First-principles data

Q: What does r2SCAN+U give for the cubic ZnNi₃O₄ (100) surface in Pm-3m, cubic?
A: The surface energy is 1.06 J/m2.

Q: What does r2SCAN give for the (110) surface of ZnInGaGeAs4 in Pc?
A: The surface energy is 0.56 J/m2.

Q: What does r2SCAN+rVV10 give for the cubic HgCd₃S₄ (100) surface in P-43m, cubic?
A: The surface energy is 0.53 J/m2.

Q: What does r2SCAN give for the monoclinic La₂AgSn₂ (20-1) surface in C2/m, monoclinic (La-terminated, with Sn, La and Sn beneath)?
A: The surface energy is 0.64 J/m2.

Task: estimate the r2SCAN result for the rhombohedral Rh₄Cu (0001) surface in R-3m, rhombohedral.
Answer: surface energy 1.94 J/m2

Task: estimate the r2SCAN result for the orthorhombic perovskite SmScO₃ (120) surface.
Answer: surface energy 1.64 J/m2

Task: estimate the LDA result for the trigonal Ca₂SnTe₃ (11-20) surface in P-3m1, trigonal (11.1 Å film) (remark: doubtful: it includes the strain energy of another functional's geometry).
Answer: surface energy 0.66 J/m2

Q: What does WC give for the (111) surface of Pd6Zn2B in Fm-3m (4.6 Å film) (remark: doubtful: it includes the strain energy of another functional's geometry)?
A: The surface energy is 1.66 J/m2.

Q: What does r2SCAN give for the (101) surface of PrPd4Sb2 in P42/mnm?
A: The surface energy is 1.18 J/m2.

Task: estimate the r2SCAN result for the tetragonal B₂SeS₂ (100) surface in I4₁md, tetragonal (terminated by B (out of BS), with S (out of BS) and B₂Se₂S₂ beneath).
Answer: surface energy 0.75 J/m2

Task: estimate the r2SCAN result for the (001) surface of VB3 in C2/m (5.5 Å film).
Answer: surface energy 2.72 J/m2

Task: estimate the r2SCAN+rVV10 result for the rhombohedral RbCu₃Se₂ (01-15) surface in R-3m, rhombohedral (remark: perhaps lowered by a distortion).
Answer: surface energy 0.24 J/m2

Task: estimate the HSE06 result for the orthorhombic MgHgTe₂ (100) surface in Pmn2₁, orthorhombic (6.9 Å film).
Answer: surface energy 0.25 J/m2

Q: What does r2SCAN give for the cubic BaCuAl (100) surface in P2₁3, cubic?
A: The surface energy is 0.81 J/m2.

Q: What does r2SCAN give for the orthorhombic Ca₃Au₃In (001) surface in Pnma, orthorhombic (CaAu-terminated, with Au beneath)?
A: The surface energy is 0.85 J/m2.

Q: What does r2SCAN+rVV10 give for the trigonal CaGa₂H₂ (01-13) surface in P-3m1, trigonal?
A: The surface energy is 0.96 J/m2.